Computed values

r2SCAN+rVV10 predicts that LaYAsTe (R3m) (remark: metallic, and in good metals electrons carry most of the heat) has a bulk over shear modulus of 1.71, a longitudinal sound speed of 4.49 km/s, a transverse sound speed of 2.58 km/s, a mean sound speed of 2.86 km/s, a Debye temperature of 277 K and a minimum lattice thermal conductivity of 0.57 W/(m K).

HSE06 gives monoclinic GaAlSSe<sub>2</sub> (Cm) (Cm atomic arrangement with 57% mixed pairs) a density of 3.887 g/cm³, a mean distance to the nearest neighbour of 2.289 Å, a lattice constant a of 6.787 Å, a lattice constant b of 11.41 Å, a lattice constant c of 6.786 Å and a β of the conventional cell of 111.2 °.